First-principles data

Q: What does DD-RSH-CAM give for the point defect Mg_Sc in ScAlN₂ [#26] (remark: further charges may be stable)?
A: The transition level above valence band (0/-1) is 0.98 eV and the transition level below conduction band (0/-1) is 3.72 eV.

Q: What does r²SCAN+rVV10 with HSE06 band edges give for the point defect La_Ba in BaHgSe₂ [#26] (2a site at (0, 0.1, 0)) (remark: further charges may be stable)?
A: The transition level above valence band (+1/0) is 1.54 eV and the transition level below conduction band (+1/0) is 0.02 eV.

Q: What does r²SCAN+rVV10 with HSE06 band edges give for C vacancy in C12H12CaN2O8 [P21/c] (site 4e at 0.28 0.58 0.06)?
A: The transition level above valence band (+1/0) is 0.40 eV, the transition level below conduction band (+1/0) is 3.49 eV, the transition level above valence band (0/-1) is 2.51 eV and the transition level below conduction band (0/-1) is 1.38 eV.

Task: estimate the PBE0 result for the F_O-La_Hf complex in HfO₂ (hafnium oxide) [#29].
Answer: transition level above valence band (+1/0) 0.98 eV and transition level above valence band (0/-2) 5.93 eV

Q: What does r2SCAN give for Be on Si's site next to vanadium (V, which isn't a vacancy) on Si's site in 4H-SiC [P63mc]?
A: The transition level above valence band (0/-1) is 0.29 eV and the transition level above valence band (-1/-2) is 1.87 eV.

Q: What does HSE06 give for Si on Ga's site in chalcopyrite AgGaSe2 [I-42d] (remark: further charges may be stable)?
A: The transition level above valence band (+1/0) is 1.39 eV and the transition level below conduction band (+1/0) is 0.01 eV.

Task: estimate the PBE0 result for F on O's site next to Hf on Al's site in theta-Al2O3 [C2/m].
Answer: transition level above valence band (+2/0) 5.23 eV, transition level above valence band (0/-1) 5.73 eV and transition level above valence band (-1/-2) 6.47 eV

Task: estimate the HSE06 result for the point defect Ho_Ba in Ba₂GeO₄ (barium orthogermanate) [#14] (atomic position 4e: 0.04, -0.0, 0.3) (remark: 4f levels left out).
Answer: transition level above valence band (+1/-1) 4.26 eV and transition level below conduction band (+1/-1) 1.57 eV